compound & symmetry & system & theory & remark & result \\
\hline
brownmillerite Ba$_{2}$In$_{2}$O$_{5}$ & - & In interstitial & DD-RSH-CAM & - & (+3/+1) thermodynamic transition level above the valence band edge 2.59 eV; (+3/+1) thermodynamic transition level below the conduction band edge 0.68 eV \\
Y$_{3}$Pd$_{4}$Zn$_{2}$ & C2/m & - & r2SCAN meta-GGA & - & shortest Pd–Zn bond length 2.51 Å; shortest Y–Pd bond length 2.91 Å \\
IrRhSi$_{2}$ & Pmn2$_{1}$ & 2 + 2 superlattice & SCAN & doubtful: it includes the strain energy of another functional's geometry & enthalpy of formation -0.82 eV per atom \\
AlB3As4 & R3m & +3% uniaxial strain along [1-100] & GGA-PBEsol & - & electronic DOS in a window of about ±0.2 eV centered on the Fermi energy 0.062 states/eV per atom; strain energy per atom 8.022 meV per atom; applied uniaxial stress (σ > 0 for tension) 5.599 GPa \\
FrK$_{2}$Au$_{3}$Bi$_{2}$ & R$\bar{3}$m & - & r²SCAN+rVV10 & without LO-TO splitting & ω$_{max}$(Γ) 162 cm⁻¹ \\
Pr$_{2}$Nb$_{2}$O$_{7}$Cl$_{2}$ & C2/m & - & r2SCAN meta-GGA & 4f levels left out & calculated minimum direct energy gap 3.12 eV \\
RbYS$_{2}$ & R$\bar{3}$m & Y interstitial & r²SCAN+rVV10 with HSE06 band edges & further charges may be stable & relaxation energy for hole capture in charge state +2 0.32 eV; average phonon energy ⟨ħω⟩ for hole trapping at a defect of charge +2 32 meV; lower bound on the Huang–Rhys factor S for hole capture in charge state +2 10.2 \\
SrCuW$_{2}$O$_{8}$ & P$\bar{1}$ & - & HSE06 hybrid DFT & - & calculated minimum direct energy gap 3.77 eV; calculated fundamental gap including spin–orbit effects 3.64 eV \\